DFT results

r²SCAN run on Ti5Zn6In [#71] finished: largest spin moment within a sphere = 0.95 μB
r2SCAN+rVV10 run on Na3Sc3UTe8 [#166] finished: largest spin moment within a sphere = 2.15 μB
r²SCAN run on Ba4MnN4 [#2] finished: largest spin moment within a sphere = 1.35 μB
r2SCAN+U run on ScMoO2 [#15] finished: largest spin moment within a sphere = 2.13 μB
r²SCAN run on Nb2CoZn3 [#194] finished: largest spin moment within a sphere = 1.68 μB, mean spin splitting in the top 1 eV of filled states = 0.040 eV, mean spin splitting in the bottom 1 eV of empty states = 0.081 eV, largest spin polarisation of a current = 0.0 %, best other order less best altermagnet = 10 meV per magnetic atom
r²SCAN run on Ti2Cu3 [#129] finished: largest spin moment within a sphere = 0.41 μB
r²SCAN run on MoCr2Rh5 [#139] finished: largest spin moment within a sphere = 2.71 μB, mean spin splitting in the top 1 eV of filled states = 0.100 eV, mean spin splitting in the bottom 1 eV of empty states = 0.12 eV, largest spin polarisation of a current = 7 %, best other order less best altermagnet = 11 meV per magnetic atom
r²SCAN run on Sc6Co2Bi [#71] finished: largest spin moment within a sphere = 0.60 μB
r2SCAN+U run on MgCo4O8 [C2] finished: largest spin moment within a sphere = 1.04 μB, best other order less best altermagnet = -2.3 meV per magnetic atom
r²SCAN run on Gd5In3 [#140] finished: largest spin moment within a sphere = 7.41 μB, best other order less best altermagnet = -45 meV per magnetic atom
r²SCAN run on BaCoRhP2 [I-4m2] finished: largest spin moment within a sphere = 1.14 μB
r2SCAN+U run on MgFe2(PO4)2 [P1] finished: largest spin moment within a sphere = 3.46 μB
r²SCAN run on UPdCu4 [F-43m] finished: largest spin moment within a sphere = 2.11 μB
r²SCAN run on LaFe2GeC [#63] finished: largest spin moment within a sphere = 2.32 μB, best other order less best altermagnet = -178 meV per magnetic atom
r2SCAN+rVV10 run on C8H12N6NiO2S2 [#14] finished: largest spin moment within a sphere = 1.67 μB, mean spin splitting in the top 1 eV of filled states = 0.019 eV, mean spin splitting in the bottom 1 eV of empty states = 0.00 eV, best other order less best altermagnet = 0.0 meV per magnetic atom
r²SCAN run on Mn2ZnIn [#123] finished: largest spin moment within a sphere = 3.88 μB, best other order less best altermagnet = -101 meV per magnetic atom